DFT results

r2SCAN+rVV10 predicts that Ta2VBi in P4/mmm, #123 has a unit cell volume (16 atoms) of 322.9 Å³.

r²SCAN predicts that Cu2HgPbTe4 in I-42m, #121 has a unit cell volume of 498.4 Å³ and a number of formula units Z of 2.

r²SCAN predicts that In4Al3P6Bi in Cm has a unit cell volume (Z = 2) of 693.1 Å³.

MACE-MPA-0 (machine-learned potential) gives MnFe4Pt2Ni3 in Pm a unit cell volume of 127.6 Å³ and a number of atoms in the cell of 10.

PBEsol predicts that CrS2 in Pa-3 has a unit cell volume of 178.1 Å³ and a number of atoms in the cell of 12.

PET-OMat-S (machine-learned potential) gives MgAgP in P-62m, #189 a unit cell volume of 159.6 Å³ and a number of formula units Z of 3.

revPBE gives orthorhombic lead dichloride a unit cell volume (Z = 4) of 520.2 Å³ and a volume per atom of 43.35 Å³.

PET-OMAD-S (machine-learned potential) predicts that SrCa3S4 in P4/mmm, #123 has a unit cell volume (8 atoms) of 187.9 Å³.

r²SCAN predicts that Ag2Ga2SSe3 in P1 has a unit cell volume of 190.9 Å³ and a number of formula units Z of 1.

HSE06 gives YTlSe2 in R-3m a unit cell volume (hexagonal axes, 12 atoms) of 350.8 Å³.

PBEsol gives Nb2PtCo3 in R-3m, #166 a unit cell volume (hexagonal axes, 18 atoms) of 237.8 Å³.

r²SCAN gives YRu2P2 in I4/mmm, #139 a unit cell volume (10 atoms) of 155.5 Å³.

r²SCAN predicts that RbNa2Al4Ti6N13 in P-3m1, #164 has a unit cell volume (Z = 1) of 286.3 Å³.

EAM (force field) gives PdAu2Fe4 in Cmmm, #65 a unit cell volume (Z = 2) of 189.2 Å³.

HSE06 predicts that Ti2Nb5 in C2/m, #12 has a unit cell volume of 246.2 Å³ and a number of atoms in the cell of 14.

GFN1-xTB (tight binding) predicts that SnPbSi8Ge8C2 in P1 has a unit cell volume (Z = 1) of 420.8 Å³.

r²SCAN predicts that Mo2P3 in C2/m has a unit cell volume (20 atoms) of 310.5 Å³.

r²SCAN gives LaYAl6 in P-6m2, #187 a unit cell volume (8 atoms) of 168.2 Å³.

r²SCAN predicts that Y2CF2 in P-3m1, #164 has a unit cell volume of 73.51 Å³, a number of atoms in the cell of 5 and a volume per atom of 14.70 Å³.

PBE gives CaBe2As2 in P-3m1, #164 a unit cell volume (5 atoms) of 89.51 Å³ and a volume per atom of 17.90 Å³.

EAM (force field) predicts that L12 Fe3Ni in Pm-3m has a unit cell volume of 46.38 Å³ and a number of formula units Z of 1.

optB88-vdW predicts that TiRuCu in I4mm, #107 has a unit cell volume (6 atoms) of 84.06 Å³.

PET-OMat-S (machine-learned potential) predicts that WPt4 in I4/m has a unit cell volume (Z = 2) of 155.3 Å³.

r²SCAN gives SrPdAgZn in R3m, #160 a unit cell volume (hexagonal axes) of 275.2 Å³ and a number of formula units Z of 3.